crystal  symmetry  functional  result
KBi5S8(40-1)  C2/m, #12  r2SCAN  E_surf 0.19 J m-2
BiCu2VO6  P-1, #2  r2SCAN shifted to the HSE06 gap  photon energy at which the direct absorption coefficient reaches 1 μm⁻¹ 3.50 eV; calculated absorption onset relative to the band gap 0.11 eV; photon energy at which the direct absorption coefficient reaches 10 μm⁻¹ 3.62 eV; absorption coefficient at 589 nm from direct transitions 0.00 per μm; η_max of an ideal 0.5 μm thick solar cell (direct transitions only) 1.3 %